{"formula": "KNa2AgO2", "sg": "I4mm", "xc": "MACE-MPA-0 (machine-learned potential)", "unit-cell volume [Å³]": 230.5, "number of atoms in the cell": 12, "volume per atom [Å³]": 19.21}
{"formula": "ScRhNiHg", "sg": "F-43m", "xc": "HSE06", "unit-cell volume (Z = 4) [Å³]": 253.1, "volume per atom [Å³]": 15.82}
{"formula": "Sc3Ir2Hg3", "sg": "P-62m", "xc": "MACE-MPA-0 (machine-learned potential)", "unit-cell volume (8 atoms) [Å³]": 156.6}
{"formula": "Mg8In", "sg": "I4/mmm, tetragonal", "xc": "PBEsol", "unit-cell volume [Å³]": 403.0, "number of formula units Z": 2}
{"formula": "diantimony triselenide", "sg": "P2_1/c, monoclinic", "xc": "r2SCAN+rVV10", "unit-cell volume (Z = 4) [Å³]": 573.0}
{"formula": "IrCuAl", "sg": "P3m1", "xc": "PET-OMat-S (machine-learned potential)", "unit-cell volume [Å³]": 41.59, "number of atoms in the cell": 3}
{"formula": "K3AgCu2Cl8", "sg": "P-3m1", "xc": "r2SCAN+rVV10", "unit-cell volume (Z = 1) [Å³]": 364.4}
{"formula": "TbMn2OsB4", "sg": "Cmcm, orthorhombic", "xc": "PBE", "unit-cell volume (32 atoms) [Å³]": 333.4}
{"formula": "Ca3Cu4Ga2", "sg": "C2/m, monoclinic", "xc": "r²SCAN", "unit-cell volume [Å³]": 355.7, "number of formula units Z": 2, "volume per atom [Å³]": 19.76}
{"formula": "PdNiSi2", "sg": "P4mm, tetragonal", "xc": "LDA", "unit-cell volume (Z = 1) [Å³]": 49.98}
{"formula": "HgBeSi2N4", "sg": "I-4, tetragonal", "xc": "r²SCAN", "unit-cell volume (16 atoms) [Å³]": 164.5, "volume per atom [Å³]": 10.28}
{"formula": "Bi3AlTe6", "sg": "R3m", "xc": "LDA", "unit-cell volume (hexagonal axes) [Å³]": 937.2, "number of formula units Z": 3}